Calculated properties

In1 Se6 Ta2 W1 (P6̄) by r²SCAN+rVV10 -> magnetic moment per formula unit 0.00 μB
Fe10AlGa5 (Immm) by WC (remark: another spin order may be lower) -> magnetic moment per formula unit 19.55 μB